Simulation summary

r2SCAN+U predicts that Ba6Mn2PdTe3O18 in P-3m1 has a unit cell volume of 434.1 Å³ and a number of atoms in the cell of 30.
r²SCAN gives Ti3MoAl2 in P-3m1 a unit-cell volume (Z = 1) of 95.62 Å³ and a volume per atom of 15.94 Å³.
r2SCAN+rVV10 gives Sc3SI4Br3 in P3m1 a cell volume V of 357.7 Å³ and a number of formula units Z of 1.
r²SCAN predicts that Ba12Au6Sb in Im-3 has a conventional cell volume (Z = 2) of 1550 Å³.
PBE predicts that Ti2TaNbC4 in P4/mmm has a unit cell volume (8 atoms) of 86.04 Å³ and a volume per atom of 10.75 Å³.
r²SCAN gives CaFePN in P4/nmm a unit cell volume of 106.5 Å³ and a number of atoms in the cell of 8.
LDA predicts that alpha-quartz GeO2 in P3221 has a volume of the unit cell (Z = 3) of 116.5 Å³ and a volume per atom of 12.94 Å³.
GFN1-xTB (tight binding) gives In5P4As in R3m a unit cell volume (hexagonal axes) of 805.9 Å³ and a number of formula units Z of 3.
r²SCAN predicts that Ca8Bi3PO2 in Amm2 has a cell volume (Z = 2) of 715.5 Å³.
r2SCAN+U gives Mn3FeCr8O16 in Cm a unit cell volume (56 atoms) of 600.9 Å³.
SevenNet-0 (machine-learned potential) predicts that Pd3Ag in Pm-3m has a unit cell volume of 64.35 Å³ and a number of formula units Z of 1.
PBEsol predicts that Fe5Al4Si in P4/mmm has a volume of the conventional unit cell (Z = 1) of 112.2 Å³ and a volume per atom of 11.22 Å³.
r2SCAN+rVV10 gives VSe5 in P-1 a unit cell volume of 293.6 Å³, a number of atoms in the cell of 12 and a volume per atom of 24.47 Å³.
SevenNet-l3i5 (machine-learned potential) predicts that PdSe2 in Pa-3 has a unit-cell volume of 246.3 Å³, a number of formula units Z of 4 and a volume per atom of 20.52 Å³.
HSE06 predicts that TlBiTe2 in R-3m has a volume of the unit cell (hexagonal axes, 12 atoms) of 423.6 Å³.
Stillinger-Weber (force field) predicts that Cd7ZnSe8 in P3m1 has a unit cell volume (16 atoms) of 431.8 Å³.
r2SCAN+rVV10 gives Cu4AuPO4 in P-1 a cell volume V of 939.2 Å³, a number of atoms in the cell of 80 and a volume per atom of 11.74 Å³.
HSEsol gives Mg7CdGa16Te16Se16 in C2 a cell volume of 3154 Å³ and a number of formula units Z of 2.
r²SCAN predicts that α-LiSiON has a unit-cell volume (Z = 4) of 156.3 Å³.
LAK gives Li3P in R3m a volume of the conventional unit cell (hexagonal axes) of 522.0 Å³ and a number of formula units Z of 9.
rev-vdW-DF2 predicts that Cd5HgSe4Te2 in P3m1 has a unit cell volume of 384.9 Å³ and a number of atoms in the cell of 12.
PBE gives Rb2KCl3 in P-3m1 a conventional cell volume of 215.0 Å³, a number of atoms in the cell of 6 and a volume per atom of 35.84 Å³.
r2SCAN+rVV10 gives BaCaMgAsP in Cmc21 a unit cell volume of 543.6 Å³ and a number of atoms in the cell of 20.
CHGNet 0.3.0 (machine-learned potential) gives FeCoPdNi in Pmmm a volume of the unit cell of 49.08 Å³ and a number of atoms in the cell of 4.